Computed values

| compound | space group | functional | remark | result |
|---|---|---|---|---|
| MgZnTe2 | R3m | HSEsol | - | total magnetic moment 0.00 μB per formula unit |
| monoclinic GaMnFe₂ | P2₁/m | DFT (r2SCAN) | - | total magnetic moment 8.31 μB per formula unit |
| monoclinic PuCu₂K₃Cl₉ | C2/m | r2SCAN+rVV10 | - | total magnetic moment 4.00 μB per formula unit |
| orthorhombic Au₅PtCoFe | Pmm2 | optB88-vdW | another spin order may be lower | total spin moment 5.00 μB per formula unit |